Simulation summary

## La-Al compound LaAl12 (I4/mmm)
r²SCAN results
E_hull: 23 meV per atom
atomization energy per atom: 3.74 eV per atom
density of states at the Fermi level: 0.41 per eV per atom
unrenormalized Sommerfeld coefficient γ_0: 12.5 mJ/(mol K²)
ρ: 3.33 g cm⁻³

## Eu-Pa-Ir compound EuPaIr2 (Pmmn)
r²SCAN results
E_hull: 0.0 meV per atom
atomization energy per atom: 6.52 eV per atom
density of states at the Fermi level: 0.87 per eV per atom
unrenormalized Sommerfeld coefficient γ_0: 8.24 mJ/(mol K²)
ρ: 13.51 g cm⁻³
formation energy per atom including spin-orbit coupling: -0.831 eV per atom

## niobium gallium carbide Nb3Ga2C (P4132), (001) facet, film thickness 3.5 Å
PBEsol+DMFT results
Sommerfeld constant: 15.780 mJ/(mol K²)

## Ba6Sb2NSe (P21/c)
r2SCAN+rVV10 results
E_hull: 100 meV per atom
atomization energy per atom: 3.93 eV per atom
density of states at the Fermi level: 0.38 per eV per atom
unrenormalized Sommerfeld coefficient γ_0: 8.9 mJ/(mol K²)
ρ: 5.09 g cm⁻³
formation energy per atom including spin-orbit coupling: -1.284 eV per atom

## V-W-Mo compound V3W2Mo3 (Immm)
r²SCAN results
E_hull: 7 meV per atom
atomization energy per atom: 5.97 eV per atom
density of states at the Fermi level: 0.51 per eV per atom
unrenormalized Sommerfeld coefficient γ_0: 9.68 mJ/(mol K²)
ρ: 11.38 g cm⁻³
formation energy per atom including spin-orbit coupling: -0.109 eV per atom

## Cu1 S7 Si1 Sm3 (P63)
r²SCAN results
entropy of lattice vibrations at 50 K: 34 J/(mol K)
entropy of lattice vibrations at 100 K: 110 J/(mol K)
entropy of lattice vibrations at 200 K: 250 J/(mol K)
entropy of lattice vibrations at 298 K: 350 J/(mol K)
entropy of lattice vibrations at 600 K: 547 J/(mol K)
entropy of lattice vibrations at 1000 K: 697 J/(mol K)

## Y2TaNbO8 (C2)
PET-OMAD-S (machine-learned potential) results
average linear thermal expansion coefficient at 300 K: 7.761 10⁻⁶/K
average Grüneisen parameter at 300 K: 1.357
heat capacity C_p at 300 K: 231.6 J/(mol K)
S_298.15: 229.3 J/(mol K)

## Ca-Ga-Al compound Ca6GaAl2 (Immm)
r²SCAN results
E_hull: 72 meV per atom
atomization energy per atom: 2.71 eV per atom
density of states at the Fermi level: 0.57 per eV per atom
unrenormalized Sommerfeld coefficient γ_0: 12.06 mJ/(mol K²)
ρ: 2.15 g cm⁻³

## HfCoPt2 (I4/mmm)
PBEsol+DMFT results
Sommerfeld constant: 60.00 mJ/(mol K²)

## Ti-V-Ru compound TiVRu (P3m1)
r²SCAN results
E_hull: 64 meV per atom
atomization energy per atom: 5.71 eV per atom
density of states at the Fermi level: 0.74 per eV per atom
unrenormalized Sommerfeld coefficient γ_0: 5.25 mJ/(mol K²)
ρ: 7.78 g cm⁻³

## BaMnSe2 (P21/c)
r2SCAN+rVV10 results
entropy of lattice vibrations at 50 K: 27.6 J/(mol K)
entropy of lattice vibrations at 100 K: 70.0 J/(mol K)
entropy of lattice vibrations at 200 K: 128.8 J/(mol K)
entropy of lattice vibrations at 298 K: 166.8 J/(mol K)
entropy of lattice vibrations at 600 K: 235.2 J/(mol K)
entropy of lattice vibrations at 1000 K: 285.6 J/(mol K)

## YInBr6 (C2)
r2SCAN+rVV10 results
heat capacity C_v at 50 K: 100.0 J/(mol K)
heat capacity C_v at 100 K: 156.8 J/(mol K)
heat capacity C_v at 200 K: 186.4 J/(mol K)
heat capacity C_v at 298 K: 193.6 J/(mol K)
heat capacity C_v at 600 K: 198.4 J/(mol K)
heat capacity C_v at 1000 K: 199.2 J/(mol K)

## Cs1 Rb1 Se1 Te1 (P3m1)
r2SCAN+rVV10 results
entropy of lattice vibrations at 50 K: 58.4 J/(mol K)
entropy of lattice vibrations at 100 K: 114.0 J/(mol K)
entropy of lattice vibrations at 200 K: 178.4 J/(mol K)
entropy of lattice vibrations at 298 K: 217.6 J/(mol K)
entropy of lattice vibrations at 600 K: 286.8 J/(mol K)
entropy of lattice vibrations at 1000 K: 337.6 J/(mol K)

## CaRh2GaSi (I4mm)
PBEsol+DMFT results
Sommerfeld constant: 4.665 mJ/(mol K²)

## Ta-Nb-Ru compound Ta2NbRu (Fm-3m)
r²SCAN results
lowest zone-center optical phonon frequency (negative if imaginary): 156.9 cm-1
average linear thermal expansion coefficient at 300 K: 6.015 10⁻⁶/K
average Grüneisen parameter at 300 K: 1.756
heat capacity C_p at 300 K: 96.92 J/(mol K)
S_298.15: 131.88 J/(mol K)

## C4H6ClN3Zn (P21/c)
r2SCAN+rVV10 results
entropy of lattice vibrations at 50 K: 22 J/(mol K)
entropy of lattice vibrations at 100 K: 63 J/(mol K)
entropy of lattice vibrations at 200 K: 136 J/(mol K)
entropy of lattice vibrations at 298 K: 194 J/(mol K)
entropy of lattice vibrations at 600 K: 333 J/(mol K)
entropy of lattice vibrations at 1000 K: 471 J/(mol K)